At the r²SCAN+rVV10 level, Fr2GeCl4 (space group I4/mmm) shows an E_above_hull of 25 meV/atom, a density ρ of 4.58 g/cc and a formation energy per atom including spin-orbit coupling of -1.751 eV atom⁻¹. According to r2SCAN meta-GGA, NaCa2AcO4 (space group I4/mmm) has an E_above_hull of 73 meV/atom, a cohesive energy per atom of 5.45 eV atom⁻¹, a density ρ of 5.31 g/cc and a formation energy per atom including spin-orbit coupling of -2.936 eV atom⁻¹. According to r2SCAN meta-GGA, NaLaGa4S8 (space group Fddd) has an E_above_hull of 0.0 meV/atom, a cohesive energy per atom of 4.11 eV atom⁻¹ and a density ρ of 3.63 g/cc. According to r²SCAN+rVV10, Tl2SrI8 (space group C2/m) has an E_above_hull of 93 meV/atom, a cohesive energy per atom of 2.38 eV atom⁻¹, a density ρ of 4.81 g/cc and a formation energy per atom including spin-orbit coupling of -0.709 eV atom⁻¹. According to r²SCAN+rVV10, SrCa5Se6 (space group C2/m) has an E_above_hull of 8 meV/atom, a cohesive energy per atom of 4.77 eV atom⁻¹ and a density ρ of 3.97 g/cc. At the r2SCAN meta-GGA level, TmBi2O4I (space group P4/mmm) (remark: 4f levels left out) shows an E_above_hull of 0.0 meV/atom, a density ρ of 8.88 g/cc and a formation energy per atom including spin-orbit coupling of -2.025 eV atom⁻¹. According to r²SCAN+U, CrNpMoO6 (space group P-31c) has an E_above_hull of 181 meV/atom and a density ρ of 7.50 g/cc. According to r²SCAN+U, Na2FeAlO4 (space group P2/m) has an E_above_hull of 29 meV/atom and a density ρ of 3.99 g/cc. According to r2SCAN meta-GGA, Ba2PuSbO6 (space group I4/m) has an E_above_hull of 19 meV/atom, a cohesive energy per atom of 5.49 eV atom⁻¹, a density ρ of 7.77 g/cc and a formation energy per atom including spin-orbit coupling of -2.785 eV atom⁻¹. At the r²SCAN+U level, La2MgMoO6 (space group P-1) shows an E_above_hull of 0.0 meV/atom and a density ρ of 6.47 g/cc. According to r²SCAN+rVV10, C5H4CaN2O5 (space group P21/c) has an E_above_hull of 121 meV/atom, a cohesive energy per atom of 5.36 eV atom⁻¹ and a density ρ of 2.18 g/cc. According to r²SCAN+U, LiLuMnO3 (space group Cmcm) has an E_above_hull of 336 meV/atom and a density ρ of 5.46 g/cc. At the r²SCAN+rVV10 level, C12H8CdN8S2 (space group P-1) shows an E_above_hull of 263 meV/atom, a cohesive energy per atom of 5.00 eV atom⁻¹ and a density ρ of 2.05 g/cc. According to r2SCAN meta-GGA, Ba4CuNb3O12 (space group Im-3m) has an E_above_hull of 67 meV/atom, a cohesive energy per atom of 6.21 eV atom⁻¹ and a density ρ of 6.43 g/cc. At the r²SCAN+rVV10 level, Cs6CaCl8 (space group R-3) shows an E_above_hull of 38 meV/atom, a cohesive energy per atom of 3.58 eV atom⁻¹ and a density ρ of 3.38 g/cc. According to r²SCAN+U+rVV10, K6VBr8 (space group Fm-3m) has an E_above_hull of 25 meV/atom and a density ρ of 2.87 g/cc.